Simulation summary

Task: estimate the GGA-PBE result for Ti2ZrSiO8 (space group P-1, triclinic).
Answer: unit-cell volume 126.7 Å³ and number of atoms in the cell 12

Task: estimate the r²SCAN+rVV10 result for CoGaZr4 (space group I422, tetragonal).
Answer: volume of the conventional unit cell 228.0 Å³ and number of formula units Z 2